Calculated properties

Within r2SCAN, Nd2MnO4 (space group Fmmm, no. 69) is found to have a total magnetic moment of 0.00 μB/formula unit.

Within r²SCAN+rVV10, lithium perchlorate (LiClO4) (space group P-1, no. 2) is found to have a net moment per formula unit of 0.00 μB.

Within r²SCAN+rVV10, Sr5InSe6 (space group C2/m, no. 12) is found to have a magnetic moment of 0.00 μB per formula unit.

CaGaSiAs3 (space group Cc, no. 9) was studied in r²SCAN+rVV10, where its total spin moment equals 0.00 μB/formula unit.

Within r2SCAN, Na3Cr2H9 (space group P-3m1, no. 164) is found to have a net magnetic moment of 0.00 μB per formula unit.

Within r²SCANh, Cs16NaLi7Ta8O32 (space group P1) is found to have a total magnetic moment per formula unit of 0.00 Bohr magnetons.

Within r2SCAN, KSnSb (space group P6_3mc, no. 186) is found to have a magnetic moment of 0.00 μB/formula unit.

Within r2SCAN, SrIrFe (space group Imma, no. 74) (remark: another spin order may be lower) is found to have a net magnetic moment of 2.81 μB per formula unit.

TaPt (space group Cmcm, no. 63) was studied in PBE, where its total magnetic moment equals 0.00 μB/formula unit.

Within r²SCAN+U, NaV3(SO4)2(OH)6 (space group R-3m, no. 166) (remark: the magnetic order is undecided) is found to have a net magnetic moment of 6.00 μB per formula unit.

Within r²SCAN+U, KNiCrF6 (space group P4mm) is found to have a net moment per formula unit of 0.00 μB.

Within r²SCAN+rVV10, Ta8Mo7S (space group P4mm, no. 99) is found to have a net magnetic moment of 0.00 μB per formula unit.

Within r²SCAN+rVV10, Ba8Pd2As (space group P-1, no. 2) is found to have a magnetic moment per formula unit of 0.62 μB.

Fe31O48 (space group R3) was studied in r²SCAN+U, where its magnetic moment equals 2.00 μB per formula unit.

Li2Mn3VO8 (space group R-3m, no. 166) was studied in PBEsol (remark: another spin order may be lower), where its net moment per formula unit equals 8.92 μB.

Ti2Co3CuGa2 (space group P42/mcm) was studied in r2SCAN, where its net magnetic moment equals 3.09 μB per formula unit.